First-principles data

PdZn<sub>5</sub> in P-62m, #189 by SevenNet-0 (machine-learned potential) (remark: doubtful: it relaxed to a cell whose proportions differ from the given one's by over 8%) → bulk elastic modulus 87 GPa
Ag2TiI6O18 in R-3 by DFT-r2SCAN → bulk elastic modulus 36 GPa
AgP4N7 in Pmn21 by DFT-r2SCAN → bulk elastic modulus 113 GPa
AuCaLaSn in F-43m, #216 by DFT-r2SCAN → bulk elastic modulus 56 GPa